We ran GFN1-xTB (tight binding) on Ti4MoCN2 (P-6m2, no. 187) and found that its unit-cell volume is 94.91 Å³ and its number of atoms in the cell is 8.
When Bi2OS2 (C2/m, no. 12) is calculated with WC, the unit-cell volume (Z = 4) is 447.9 Å³.
We ran LDA on beta-MoGe2 and found that its unit-cell volume (Z = 2) is 87.16 Å³.
We ran r2SCAN on MgPt3 (Pm-3m) and found that its unit-cell volume is 60.64 Å³ and its number of atoms in the cell is 4.
We ran r2SCAN+rVV10 on ordered PbS0.75Se0.25 (Amm2, no. 38) and found that its unit-cell volume is 425.0 Å³, its number of atoms in the cell is 16 and its volume per atom is 26.56 Å³.
We ran PBEsol on Mn2Fe3Co6Ge (Immm) and found that its unit-cell volume is 269.0 Å³ and its number of atoms in the cell is 24.
When Nb3Ga2 (P4/mbm) is calculated with SOGGA, the unit-cell volume is 162.7 Å³ and the number of formula units Z is 2.
When KMgFeTe3 (Cmcm, no. 63) is calculated with r2SCAN, the unit-cell volume (Z = 4) is 760.6 Å³.